{"compound": "Zr2GeN", "space_group": "P6_3/mmc", "method": "PBEsol", "volume of the conventional unit cell (8 atoms) [Å³]": 123.8, "volume per atom [Å³]": 15.48}
{"compound": "Pb2CGe", "space_group": "Cm", "method": "PET-OMat-S (machine-learned potential)", "cell volume [Å³]": 587.7, "number of formula units Z": 6}
{"compound": "nickel platinum boride (Ni3Pt2B2)", "space_group": "C2/m", "method": "r2SCAN", "unit cell volume [Å³]": 146.4, "number of atoms in the cell": 14}
{"compound": "beryllium zinc telluride (Be3ZnTe4)", "space_group": "R3m", "method": "PBEsol", "unit-cell volume (hexagonal axes) [Å³]": 565.1, "number of atoms in the cell": 24, "volume per atom [Å³]": 23.55}